First-principles data

* zircon-type HfSiO4, titanium-on-hafnium substitution paired with the silicon vacancy: HSE06 (remark: Ti_Hf–v_Si(0) can rearrange into a lower defect; the host may rearrange around Ti_Hf–v_Si(0); Ti_Hf–v_Si can rearrange into a lower defect) metastable transition level above valence band (0/-1) 1.93 eV, metastable transition level below conduction band (0/-1) 5.31 eV
* zinc-blende GaP (F-43m), oxygen-on-phosphorus substitution paired with interstitial hydrogen: r²SCAN metastable transition level above valence band (+2/+1) 0.42 eV, metastable transition level above valence band (+1/0) 0.08 eV
* hexagonal La2O3, oxygen vacancy paired with interstitial hydrogen: HSE06 metastable transition level above valence band (+3/+2) 3.38 eV, metastable transition level below conduction band (+3/+2) 1.93 eV, metastable transition level above valence band (-1/-2) 4.77 eV, metastable transition level below conduction band (-1/-2) 0.53 eV
* monoclinic ZrO2 (P21/c), Cl on O's site next to Ta on Zr's site: HSE06 metastable transition level above valence band (-1/-2) 4.99 eV, metastable transition level below conduction band (-1/-2) 0.22 eV
* rutile SnO2 (P4_2/mnm), nitrogen-on-oxygen substitution paired with a nitrogen-on-oxygen substitution: HSE06 metastable transition level above valence band (+2/+1) 2.17 eV, metastable transition level below conduction band (+2/+1) 0.67 eV, metastable transition level above valence band (+1/0) 1.75 eV, metastable transition level below conduction band (+1/0) 1.09 eV
* rutile GeO2 (P4_2/mnm), nitrogen-on-oxygen substitution: HSE06 (remark: the host may rearrange around N_O(+4)) metastable transition level above valence band (+4/+3) 0.45 eV, metastable transition level below conduction band (+4/+3) 3.29 eV
* B4 ZnO, magnesium-on-zinc substitution paired with the oxygen vacancy: r²SCAN metastable transition level above valence band (+2/+1) 1.09 eV, metastable transition level above valence band (+1/0) 0.51 eV
* HfZrO4 (Pc), interstitial hydrogen paired with interstitial hydrogen, chemically ordered alloy: HSE06 metastable transition level above valence band (-1/-2) 2.76 eV, metastable transition level below conduction band (-1/-2) 2.83 eV
* wurtzite GaN (P6_3mc), arsenic-on-nitrogen substitution paired with a fluorine-on-nitrogen substitution: r²SCAN metastable transition level above valence band (+2/+1) 1.85 eV, metastable transition level above valence band (+1/0) 1.41 eV
* bixbyite In2O3 (Ia-3), Hf on In's site next to a vacancy of In: r²SCAN metastable transition level above valence band (0/-1) 1.02 eV, metastable transition level above valence band (-1/-2) 0.83 eV
* baddeleyite-type HfO2, tin-on-hafnium substitution paired with interstitial copper: r²SCAN (remark: some electrons of Sn_Hf–Cu_i(-3) may be the host's own; the host may rearrange around Sn_Hf–Cu_i(-3)) metastable transition level above valence band (-2/-3) 4.18 eV
* C-type Y2O3, germanium-on-yttrium substitution: r²SCAN metastable transition level above valence band (+1/0) 3.43 eV, metastable transition level above valence band (0/-1) 2.41 eV
* quartz (SiO2) (P3_221), oxygen vacancy paired with interstitial hydrogen: HSE06 metastable transition level above valence band (+1/0) 5.19 eV, metastable transition level below conduction band (+1/0) 2.60 eV, metastable transition level above valence band (0/-1) 5.19 eV, metastable transition level below conduction band (0/-1) 2.59 eV
* ZB InP, gallium-on-phosphorus substitution: HSE06 (remark: Ga_P(+1) can rearrange into a lower defect) metastable transition level above valence band (+2/+1) 0.04 eV, metastable transition level below conduction band (+2/+1) 1.32 eV
* 4H-SiC (P63mc), P on C's site next to interstitial H: r²SCAN metastable transition level above valence band (+2/+1) 1.34 eV, metastable transition level above valence band (+1/0) 0.11 eV
* beta-Si3N4 (P63/m), Hf on Si's site next to a vacancy of Si: HSE06 (remark: the host may rearrange around Hf_Si–v_Si(-2); Hf_Si–v_Si can rearrange into a lower defect) metastable transition level above valence band (-2/-3) 3.05 eV, metastable transition level below conduction band (-2/-3) 2.72 eV